ordered In0.75Ga0.25Sb (P-43m) / BEEF-vdW / Vickers hardness (empirical estimate): 2.917 GPa / longitudinal speed of sound in a polycrystal: 3.409 km/s / transverse speed of sound in a polycrystal: 1.919 km/s / elastic Debye temperature: 193.1 K